## Y3S4 (space group No. 139)
r²SCAN results
M_tot: 0.00 μB per formula unit

## Co2Ca4BaN4 (space group No. 130)
r²SCAN results
M_tot: 0.00 μB per formula unit

## Pd2BiNaF8 (space group No. 97)
optB86b-vdW results
M_tot: 0.00 μB per formula unit

## IrTiGe (space group No. 46)
r²SCAN results
M_tot: 0.50 μB per formula unit

## Co2PtPd (space group Pmmm)
PBEsol results
remark: another spin order may be lower
M_tot: 4.41 μB per formula unit

## Cr2GeC MAX phase
r²SCAN results
M_tot: 0.00 μB per formula unit

## La7Pd2Ag2 (space group Imm2)
r²SCAN results
M_tot: 0.00 μB per formula unit

## Ti2HgCaO6 (space group No. 26)
r²SCAN results
M_tot: 0.00 μB per formula unit

## KSO2Br (space group No. 59)
r2SCAN+rVV10 results
M_tot: 0.00 μB per formula unit

## Nb2Fe2La2Ca3As2N6S (space group No. 139)
r²SCAN results
M_tot: 0.00 μB per formula unit

## CeAgAs2 (space group P4/nmm)
HSE06 results
remark: other calculations of this phase find no net moment
M_tot: 0.87 μB per formula unit

## Pd6AgHg5 (space group P2/m)
r²SCAN results
M_tot: 0.00 μB per formula unit

## FeIr3 (space group Pm-3m)
PBEsol results
remark: other calculations of this phase find no net moment
M_tot: 0.81 μB per formula unit

## CoAuAsO4 (space group No. 14)
PBE+U results
M_tot: 0.00 μB per formula unit

## Fe2VO5 (space group C2/c)
r2SCAN+U results
M_tot: 0.00 μB per formula unit

## MoPbF6 (space group No. 148)
PBEsol results
M_tot: 2.0 μB per formula unit

## Mn3Fe2O8 (space group No. 64)
PBE+U results
remark: another spin order may be lower
M_tot: 1.00 μB per formula unit

## VTiO3 (space group No. 161)
OFR2 results
remark: not the ground state
M_tot: 2.99 μB per formula unit

## TiCaN2 (space group No. 129)
rev-vdW-DF2 results
M_tot: 0.00 μB per formula unit

## Re3WC2 (space group No. 194)
PBEsol results
M_tot: 0.00 μB per formula unit

## NiLiO2 (space group No. 15)
r2SCAN+U results
M_tot: 0.00 μB per formula unit

## Ba2SiVS6 (space group No. 164)
PBE results
remark: another spin order may be lower
M_tot: 1.00 μB per formula unit

## Cu2O6Se (space group No. 13)
r2SCAN+rVV10 results
M_tot: 0.00 μB per formula unit

## VSc3O6 (space group No. 146)
MS-B86bl results
remark: another spin order may be lower
M_tot: 2.0 μB per formula unit

## Ni6CoTi (space group No. 123)
PBEsol results
remark: another spin order may be lower
M_tot: 3.52 μB per formula unit

## Pd4H (space group No. 221)
r²SCAN results
remark: the magnetic order is undecided
M_tot: 0.87 μB per formula unit

## LaOI (space group P4/nmm)
vdW-DF3-opt2 results
M_tot: 0.00 μB per formula unit

## TlBi2CuS4 (space group P2/m)
r²SCAN results
M_tot: 0.00 μB per formula unit

## Na4Ag3Cl7 (space group I4/mmm)
r2SCAN+rVV10 results
M_tot: 0.00 μB per formula unit

## BiInS2 (space group P4/nmm)
HSE06 results
M_tot: 0.00 μB per formula unit

## Ga4NiCo2Ir (space group No. 166)
HSE06 results
remark: other calculations of this phase find no net moment
M_tot: 2.61 μB per formula unit

## D03 GaFe3
r²SCAN results
M_tot: 7.67 μB per formula unit